* Zr-Pt-Ag compound ZrPt2Ag in I4/mmm: r²SCAN energy above hull 63 meV/atom, cohesive energy 5.78 eV/atom, states at Fermi level 0.36 per eV per atom, unenhanced Sommerfeld coefficient 3.36 mJ/(mol K²), density 14.56 g/cm³, formation energy with spin-orbit coupling -0.778 eV/atom
* Zr-Ta-Ru compound ZrTaRu2 in P4/mmm, +2.4% uniaxial strain along [100]: PBEsol+DMFT electronic heat capacity coefficient γ 10.224 mJ/(mol K²)
* Ni-Pt-Cu compound Ni4PtCu15 in P4/mmm: r²SCAN energy above hull 33 meV/atom, cohesive energy 4.14 eV/atom, states at Fermi level 0.52 per eV per atom, unenhanced Sommerfeld coefficient 24.6 mJ/(mol K²), density 10.06 g/cm³, formation energy with spin-orbit coupling 0.000 eV/atom
* Mg-Ir-In compound Mg3Ir2In in Cmmm: r²SCAN energy above hull 101 meV/atom, cohesive energy 3.92 eV/atom, states at Fermi level 0.28 per eV per atom, unenhanced Sommerfeld coefficient 3.90 mJ/(mol K²), density 9.59 g/cm³, formation energy with spin-orbit coupling -0.273 eV/atom
* 3R-MoSSe in R3m: r²SCAN+rVV10 isochoric heat capacity (50 K) 10.5 J/(mol K), isochoric heat capacity (100 K) 31.5 J/(mol K), isochoric heat capacity (200 K) 56.7 J/(mol K), isochoric heat capacity (298 K) 65.4 J/(mol K), isochoric heat capacity (600 K) 72.3 J/(mol K), isochoric heat capacity (1000 K) 73.8 J/(mol K)
* Ba4O3 in P-43m: r²SCAN+rVV10 vibrational entropy (50 K) 47.6 J/(mol K), vibrational entropy (100 K) 110.6 J/(mol K), vibrational entropy (200 K) 203.0 J/(mol K), vibrational entropy (298 K) 266.0 J/(mol K), vibrational entropy (600 K) 383.6 J/(mol K), vibrational entropy (1000 K) 471.8 J/(mol K)
* InBS2 in R-3m: r²SCAN vibrational entropy (50 K) 23.6 J/(mol K), vibrational entropy (100 K) 49.2 J/(mol K), vibrational entropy (200 K) 88.8 J/(mol K), vibrational entropy (298 K) 118.4 J/(mol K), vibrational entropy (600 K) 179.6 J/(mol K), vibrational entropy (1000 K) 228.8 J/(mol K)
* Nb2Te3Se in P-6m2: r²SCAN+rVV10 energy above hull 27 meV/atom, cohesive energy 4.60 eV/atom, states at Fermi level 0.40 per eV per atom, unenhanced Sommerfeld coefficient 5.70 mJ/(mol K²), density 6.79 g/cm³, formation energy with spin-orbit coupling -0.638 eV/atom
* Al-Ni-Cu compound AlNi6Cu in P4/mmm: PBEsol+DMFT electronic heat capacity coefficient γ 57.608 mJ/(mol K²)
* yttrium silver scandium oxide (YAg2ScO4) in P-3m1: r²SCAN isochoric heat capacity (50 K) 44.0 J/(mol K), isochoric heat capacity (100 K) 81.6 J/(mol K), isochoric heat capacity (200 K) 136.8 J/(mol K), isochoric heat capacity (298 K) 164.0 J/(mol K), isochoric heat capacity (600 K) 188.8 J/(mol K), isochoric heat capacity (1000 K) 196.0 J/(mol K)
* SSe7Ti2V2 in P3m1: PBEsol+DMFT electronic heat capacity coefficient γ 35.27 mJ/(mol K²)
* platinum germanide (PtGe2) in Pnnm: r²SCAN, harmonic, at constant volume harmonic heat capacity at 298 K by r2SCAN 71.1 J/(mol K)
* YRhPt2Ge2 in P-3m1: r²SCAN energy above hull 57 meV/atom, cohesive energy 5.65 eV/atom, states at Fermi level 0.40 per eV per atom, unenhanced Sommerfeld coefficient 5.70 mJ/(mol K²), density 11.63 g/cm³, formation energy with spin-orbit coupling -0.851 eV/atom
* Zn3BeS4 in I-42m: r²SCAN+rVV10, quasi-harmonic to first order, at constant pressure, with the electrons' part, if any heat capacity at constant pressure at 300 K by r2SCAN 172.8 J/(mol K)
* amorphous Si61Al24Ca15 oxynitride with 16% N: r²SCAN+rVV10 (remark: a learned potential made the glass) vibrational entropy at 300 K 1.71 k_B per atom, zero-point energy 97.3 meV/atom
* hcp Co in P63/mmc, -2.4% uniaxial strain along [1-100], other dimensions held: PBEsol+DMFT electronic heat capacity coefficient γ 11.56 mJ/(mol K²) [experiment: unstrained Co (P63/mmc): Sommerfeld coefficient = 4.73 mJ/(mol K²) (low-temperature specific heat)]
* Mg4B2S6O25 in P-3: r²SCAN isochoric heat capacity (50 K) 78 J/(mol K), isochoric heat capacity (100 K) 211 J/(mol K), isochoric heat capacity (200 K) 414 J/(mol K), isochoric heat capacity (298 K) 551 J/(mol K), isochoric heat capacity (600 K) 766 J/(mol K), isochoric heat capacity (1000 K) 858 J/(mol K)
* GeMnO in Imm2: r²SCAN isochoric heat capacity (50 K) 18.9 J/(mol K), isochoric heat capacity (100 K) 40.5 J/(mol K), isochoric heat capacity (200 K) 60.6 J/(mol K), isochoric heat capacity (298 K) 67.5 J/(mol K), isochoric heat capacity (600 K) 72.9 J/(mol K), isochoric heat capacity (1000 K) 74.1 J/(mol K)
* strontium silver oxide (Sr2AgO3) in Immm: r²SCAN energy above hull 0.0 meV/atom, cohesive energy 4.61 eV/atom, states at Fermi level 0.10 per eV per atom, unenhanced Sommerfeld coefficient 1.44 mJ/(mol K²), density 5.85 g/cm³
* Nb-Al compound NbAl in P4/mmm: r²SCAN energy above hull 54 meV/atom, cohesive energy 5.36 eV/atom, states at Fermi level 0.51 per eV per atom, unenhanced Sommerfeld coefficient 2.40 mJ/(mol K²), density 5.96 g/cm³
* Ta-Ni-Al compound TaNi9Al2 in P4/mmm: r²SCAN energy above hull 0.0 meV/atom, cohesive energy 5.17 eV/atom, states at Fermi level 0.46 per eV per atom, unenhanced Sommerfeld coefficient 13.1 mJ/(mol K²), density 9.36 g/cm³, formation energy with spin-orbit coupling -0.419 eV/atom
* AsCu2K4Sb in Amm2: r²SCAN+rVV10 vibrational entropy (50 K) 60.0 J/(mol K), vibrational entropy (100 K) 150.4 J/(mol K), vibrational entropy (200 K) 272.0 J/(mol K), vibrational entropy (298 K) 348.0 J/(mol K), vibrational entropy (600 K) 485.6 J/(mol K), vibrational entropy (1000 K) 587.2 J/(mol K)
* CoNiZn2 in Fm-3m, (110) surface, 4.0 Å film: PBEsol+DMFT electronic heat capacity coefficient γ 54.80 mJ/(mol K²)
* scandium niobium carbide (ScNbC2) in R-3m: r²SCAN, quasi-harmonic to first order, at constant pressure, with the electrons' part, if any heat capacity at constant pressure at 300 K by r2SCAN 74.0 J/(mol K)
* Ag2IrGa in P4mm: PET-MAD, harmonic, at constant volume, on a structure that the potential relaxed and DFT didn't harmonic heat capacity at 298 K by a learned potential 96.4 J/(mol K)
* Ta-Fe compound Ta3Fe in P4/mmm: r²SCAN energy above hull 44 meV/atom, cohesive energy 7.14 eV/atom, states at Fermi level 0.58 per eV per atom, unenhanced Sommerfeld coefficient 5.44 mJ/(mol K²), density 15.26 g/cm³, formation energy with spin-orbit coupling -0.018 eV/atom
* Mg-Ni-Al compound MgNi2Al in P4/mmm: PBEsol+DMFT electronic heat capacity coefficient γ 5.324 mJ/(mol K²)
* nickel telluride (NiTe) in R-3m, +2% uniaxial strain along [1-100]: PBEsol+DMFT electronic heat capacity coefficient γ 3.996 mJ/(mol K²)
* LaScP2 in R-3m: GGA-PBEsol entropy at 298.15 K 114.72 J/(mol K)
* cobalt manganese platinum oxide (CoMnPtO6) in P-31c: r²SCAN+U energy above hull 134 meV/atom, states at Fermi level 0.36 per eV per atom, unenhanced Sommerfeld coefficient 7.74 mJ/(mol K²), density 7.92 g/cm³, formation energy with spin-orbit coupling -1.072 eV/atom
* Cr-Pt-Sn compound CrPt9Sn2 in P4/mmm: r²SCAN energy above hull 22 meV/atom, cohesive energy 5.45 eV/atom, states at Fermi level 0.94 per eV per atom, unenhanced Sommerfeld coefficient 26.4 mJ/(mol K²), density 17.89 g/cm³, formation energy with spin-orbit coupling -0.322 eV/atom
* Co-Ir-Fe compound CoIr4Fe3 in I4/mmm: PBEsol+DMFT electronic heat capacity coefficient γ 48.528 mJ/(mol K²)